[DFT-r2SCAN] Sc4Mg (I4/m): number of electrons in occupied 3d states per Sc atom = 1.9, centre of gravity of the occupied Sc 3d states with respect to the Fermi energy = -0.83 eV
[DFT-r2SCAN] RbCa2BO3Br2 (No. 155) (remark: without LO-TO splitting): maximum zone-center phonon frequency (no LO-TO splitting) = 1232 1/cm
[DFT-HSE06] Pb6Sn2Se3Te5 (Amm2), neutral Pb interstitial, 32-atom cell: calculated electronic gap between occupied and empty levels = 0.000 eV
[r2SCAN+rVV10] (201) In4GaN5 surface (No. 4): surface energy σ = 1.7 J m-2
[DFT-PBEsol] AGGS (AgGaGeS4) (No. 82): lowest zone-center optical phonon frequency (negative if imaginary) = 61.10 1/cm, average high-frequency dielectric constant = 6.811, n_avg (long-wavelength limit, mean over directions) = 2.610
[DFT-r2SCAN] BiGa2IrO8 (Cmmm): avg. spin mag. moment per Ir (own + induced) = 1.89 μ_B
[DFT-r2SCAN] (11-20) CuPt-ordered Ga2AsP surface: VBM depth below vacuum = 5.3 eV
[PET-MAD-S 1.6 (machine-learned potential)] Ca2BiCl (No. 166): lowest zone-center optical phonon frequency (negative if imaginary) = 50.60 1/cm